First-principles data

1. ordered Cd0.5Hg0.5Se in #115: HSE (remark: doubtful: it includes the strain energy of another functional's geometry) mixing enthalpy with respect to F-43m CdSe and F-43m HgSe 5.945 meV atom⁻¹